Simulation summary

compound, symmetry, system, functional, remark, result
Bi2Ge2O7, C2/m, holes, r²SCAN + spin-orbit coupling, -, Seebeck coefficient at 300 K and a carrier concentration of 1e+18 cm⁻³ 584 μV K⁻¹; Seebeck coefficient at 300 K and a carrier concentration of 1e+19 cm⁻³ 386 μV K⁻¹; Seebeck coefficient at 300 K and a carrier concentration of 1e+20 cm⁻³ 194 μV K⁻¹; Seebeck coefficient at 300 K and a carrier concentration of 1e+21 cm⁻³ 59 μV K⁻¹
tetragonal Ge2MnO6, P4_2/mnm, at T = 300 K, r²SCAN+U, -, phonon frequency at 50% of cumulative κ_lat (grain size 100 nm) 161 cm-1; phonon frequency at 90% of cumulative κ_lat (grain size 100 nm) 319 cm-1
monoclinic Ag5Pt, Cm, -, r²SCAN, -, plasma energy ħω_p 6.96 eV; r.m.s. Fermi speed 10.1 ×10⁵ m/s; figure of merit ρ0λ 10.7 ×10⁻¹⁶ Ω m²; plasma frequency along the direction where it is lowest 6.53 eV; largest principal plasma frequency 7.45 eV; ρ × λ (best axis) 8.60 ×10⁻¹⁶ Ω m²
tetragonal AgHf2Zr, P4/mmm, fixed Hf2NbAg cell, r²SCAN, -, mean nearest-neighbour distance 2.930 Å; mean Zr-site bond distance (CN = 8) 2.998 Å
triclinic C9H14ClNO4S2, P-1, -, r²SCAN+rVV10, -, bulk modulus B0 13 GPa
amorphous 77Ta2O5-23ZrO2 (mol%), -, -, r²SCAN+rVV10, a learned potential made the glass; this method failed its lab check; its conductivities tend to be low, 100 K thermal conductivity by the Allen-Feldman (AF) method 0.363 W/m-K; 150 K thermal conductivity by the Allen-Feldman (AF) method 0.487 W/m-K; 200 K thermal conductivity by the Allen-Feldman (AF) method 0.577 W/m-K; 250 K thermal conductivity by the Allen-Feldman (AF) method 0.643 W/m-K; 400 K thermal conductivity by the Allen-Feldman (AF) method 0.759 W/m-K; 500 K thermal conductivity by the Allen-Feldman (AF) method 0.799 W/m-K
amorphous Co66B22Ta12, -, -, r²SCAN, a learned potential made the glass, mass density ρm 10.1 g/cm3
hexagonal Nb3O6Sc, P6_322, -, HSE, -, calculated minimum direct energy gap 1.91 eV
Ga3AlAs2Sb2, R3m, +1% uniaxial strain along [1-100], GGA-PBEsol, -, average Poisson strain -0.285 %
monoclinic C2O2Rb, C2/m, -, r²SCAN, -, centroid of the Rb-projected phonon DOS 77 cm-1; centroid of the C-projected phonon DOS 898 cm-1; centroid of the O-projected phonon DOS 445 cm-1
Sr9Mg4AgBi9, Pmc21, temperature: 300, r²SCAN+rVV10, -, "four-phonon scattering rate of heat-carrying phonons normalized to their total rate at 300 K (Boltzmann equation, r2SCAN functional) 10.8 %; phonon mean free path at 50% cumulative lattice thermal conductivity at 300 K (BTE, r2SCAN) 20.1 nm"
monoclinic BaO4Sb2, C2/m, 121Sb Mössbauer spectrum, r²SCAN+rVV10, -, mean isomer shift δ with respect to InSb -2.25 mm/s